Calculations on AlPt$_{8}$ (I4/mmm) with DFT (r2SCAN) yield a D(E$_{F}$) with spin-orbit interaction of 0.96 per eV per atom and a cohesion energy calculated with SO coupling of 5.30 eV/atom. Calculations on electrons as charge carriers in BiFMgSr (P4/nmm) with HSE06 + SOC yield a Seebeck coefficient S at room temperature and doping concentration 1e+18 cm⁻³ of -350 μV K⁻¹, a Seebeck coefficient S at room temperature and doping concentration 1e+19 cm⁻³ of -166 μV K⁻¹, a Seebeck coefficient S at room temperature and doping concentration 1e+20 cm⁻³ of -63 μV K⁻¹ and a Seebeck coefficient S at room temperature and doping concentration 1e+21 cm⁻³ of -33 μV K⁻¹. Calculations on Ta2Ni3Si (R-3m) with DFT (r2SCAN) yield a formation energy from the elements of -0.51 eV/atom. With DFT (r2SCAN), we obtain for Al$_{4}$La$_{5}$Mg (P4/mmm) a ρλ along the worst axis of 50.8 ×10⁻¹⁶ Ω m² and a transport spin polarization of 2 %. With PET-OMAD-S (machine-learned potential), we obtain for TiMoSi2 (Pmm2) a lowest zone-center optical phonon frequency (negative if imaginary) of 184.6 cm⁻¹. With r2SCAN+rVV10, we obtain for tetragonal ZrO$_{2}$(001)/ScNiSb(110), lattice match 2 a work of interfacial separation of 1.76 J/m2, a shortest interatomic distance across the interface of 1.96 Å and a dipole-induced potential shift at the interface of 0.0642 eV. Calculations on B$_{4}$BiO$_{12}$Sc$_{3}$ (R32) with DFT (r2SCAN) (remark: has imaginary modes; without LO-TO splitting) yield a top zone-centre optical mode of 1271 cm⁻¹. With Stillinger-Weber (force field), we obtain for ordered Cd$_{0.75}$Hg$_{0.25}$S$_{0.5}$Se$_{0.5}$ (R3m) (shear strain of +2.25% between the [0001] and [11-20] directions) (remark: without LO-TO splitting) a top zone-centre optical mode of 363 cm⁻¹.